DFT results

amorphous Zn50Sn38Ga12 oxide by r²SCAN+rVV10 (remark: a learned potential made the glass) => mean Born charge (Ga) 3.01 e, mean Born charge (O) -2.06 e, mean Born charge (Sn) 3.98 e, mean Born charge (Zn) 2.19 e
a-Ge29Si24Te31Se16 (at.%) by r²SCAN+rVV10 (remark: a learned potential made the glass) => mean Born charge (Ge) 1.40 e, mean Born charge (Se) -1.82 e, mean Born charge (Si) 1.26 e, mean Born charge (Te) -1.36 e
a-B0.58Si0.24Y0.18O0.76N0.57 by r²SCAN+rVV10 (remark: a learned potential made the glass) => mean Born charge (B) 2.10 e, mean Born charge (N) -2.18 e, mean Born charge (O) -1.89 e, mean Born charge (Si) 3.27 e, mean Born charge (Y) 3.66 e